First-principles data

| Formula | Symmetry | Method | Result |
|---|---|---|---|
| CuIrGa₂ intermetallic | Fm3̄m | DFT-LDA | cell volume 212.7 Å³; number of atoms in the cell 16; volume per atom 13.29 Å³ |
| AuS₂I | C222₁ | SCAN+rVV10 | cell volume 452.3 Å³; number of formula units Z 4; volume per atom 28.27 Å³ |
| Hf₃Zr₅C₄S₂O₂ | Pm | GGA-PBEsol | cell volume (16 atoms) 216.6 Å³ |
| Ba₄SbCl₅ | Immm | r²SCAN | cell volume (Z = 2) 766.1 Å³ |
| CaZn₂PBr₃ | Pm | WC | cell volume 185.6 Å³; number of atoms in the cell 7 |
| RuNiSn₄ intermetallic | R3̄m | r2SCAN+rVV10 | cell volume (hexagonal axes, 18 atoms) 366.2 Å³ |
| RuCo₃ intermetallic | R3̄m | GGA-PBEsol | cell volume (hexagonal axes, Z = 3) 135.2 Å³; volume per atom 11.27 Å³ |
| CdZn₂S₂Se | P6₃mc | SevenNet-l3i5 (machine-learned potential) | cell volume (12 atoms) 280.2 Å³ |
| copper manganese vanadium oxide (CuMnVO₄) | Cmcm | r2SCAN+U | cell volume (Z = 4) 323.7 Å³; volume per atom 11.56 Å³ |
| Pt₃Ni₅Ge₃Si₅ | Cm | r²SCAN | cell volume 437.5 Å³; number of formula units Z 2 |
| Sn₇Ge₁₆TaO₄₈ | C2 | r²SCAN | cell volume 1935 Å³; number of atoms in the cell 144; volume per atom 13.44 Å³ |
| rubidium gallium telluride (RbGaTe₂) | C2/c | r2SCAN+rVV10 | cell volume (16 atoms) 598.7 Å³ |